r2SCAN+D3(BJ) run on CuAl2GeO6 (space group P-3m1) finished: unit cell volume (10 atoms) = 103.2 Å³
DFT (r2SCAN) run on A15 trichromium silicide finished: unit cell volume (8 atoms) = 91.68 Å³
PET-OMat-S (machine-learned potential) run on Sc3GaAlN5 (space group R3m) finished: unit cell volume (hexagonal axes) = 398.2 Å³, number of formula units Z = 3
DFT (r2SCAN) run on Na2GaI3 (space group C2/c) finished: unit cell volume = 827.3 Å³, number of atoms in the cell = 24
DFT-PBEsol run on SrPbCl4 (space group P4/mmm) finished: unit cell volume (Z = 1) = 165.3 Å³
DFT (r2SCAN) run on Y2AuZn2 (space group C2/m) finished: unit cell volume = 436.0 Å³, number of formula units Z = 4, volume per atom = 21.80 Å³
MS0 run on In3Al3Sb2As4 (space group P3m1) finished: unit cell volume (12 atoms) = 335.3 Å³
r2SCAN+SOC run on TaTi3Mo4 (space group Pmmm) finished: unit cell volume (Z = 1) = 127.6 Å³, volume per atom = 15.95 Å³
hybrid DFT (HSE06) run on Li4HfS4 (space group I-42m) finished: unit cell volume = 391.8 Å³, number of atoms in the cell = 18
PET-OMat-S+D3(BJ) (machine-learned potential) run on ScInN2 (space group C2) finished: unit cell volume = 287.7 Å³, number of atoms in the cell = 24, volume per atom = 11.99 Å³
DFT (r2SCAN) run on Mn2NiIr (space group I-4m2) finished: unit cell volume = 103.7 Å³, number of atoms in the cell = 8, volume per atom = 12.96 Å³
MACE-MPA-0 (machine-learned potential) run on Mg2Zn3S5 (space group I4/mmm) finished: unit cell volume = 340.0 Å³, number of atoms in the cell = 20
optB88-vdW run on PdS2Br6 (space group P-1) finished: unit cell volume (9 atoms) = 243.8 Å³
PBE+D3 run on perovskite KNiF3 (space group Pm-3m) finished: unit cell volume = 65.40 Å³, number of formula units Z = 1
DFT (r2SCAN) run on LiVF6 (space group C2/m) finished: unit cell volume = 202.4 Å³, number of formula units Z = 2
DFT (r2SCAN) run on Ti2GaGeC (space group Pnma) finished: unit cell volume (Z = 4) = 293.2 Å³
DFT-PBEsol run on TlSbPBr (space group R3m) finished: unit cell volume (hexagonal axes, Z = 3) = 329.4 Å³
DFT (r2SCAN) run on Mn3Co5Al2 (space group I4/m) finished: unit cell volume (Z = 4) = 454.0 Å³, volume per atom = 11.35 Å³
rigid-ion Morse (force field) run on Mg2Zn2SiGeO8 (space group Imm2) finished: unit cell volume (28 atoms) = 276.8 Å³, volume per atom = 9.885 Å³
DFT (r2SCAN) run on Zr5Mo (space group Cmmm) finished: unit cell volume (12 atoms) = 263.1 Å³, volume per atom = 21.92 Å³
DFT (r2SCAN) run on TiW (space group Cmmm) finished: unit cell volume (4 atoms) = 64.00 Å³
r2SCAN+rVV10 run on B2Te3 (space group R-3c) finished: unit cell volume (hexagonal axes, Z = 6) = 820.4 Å³
CHGNet 0.3.0 (machine-learned potential) run on Ba3Ti2O3S4 (space group P6_3) finished: unit cell volume (Z = 2) = 560.6 Å³
DFT (r2SCAN) run on B20 RhSn finished: unit cell volume (Z = 4) = 137.4 Å³
r2SCAN+rVV10 run on Zn2OTe (space group I-42d) finished: unit cell volume (16 atoms) = 291.8 Å³
PET-OMat-S (machine-learned potential) run on InVO3 (space group R-3) finished: unit cell volume (hexagonal axes) = 761.3 Å³, number of atoms in the cell = 30
MACE-MPA-0 (machine-learned potential) run on Mg2CdHgSe4 (space group Pm) finished: unit cell volume = 241.8 Å³, number of formula units Z = 1, volume per atom = 30.22 Å³
DFT-PBEsol run on In3Ga (space group Pm-3m) finished: unit cell volume = 94.25 Å³, number of formula units Z = 1
r2SCAN+rVV10 run on rutile TiO2 (space group P42/mnm) finished: unit cell volume = 62.31 Å³, number of atoms in the cell = 6
DFT (r2SCAN) run on Zn2SeS (space group P-4m2) finished: unit cell volume = 84.40 Å³, number of atoms in the cell = 4
SevenNet-0 (machine-learned potential) run on TiTa2VC3 (space group R3m) finished: unit cell volume (hexagonal axes, 21 atoms) = 248.0 Å³, volume per atom = 11.81 Å³
LAK run on Mg7Be7Al3Si16P31 (space group P1) finished: unit cell volume (Z = 1) = 1228 Å³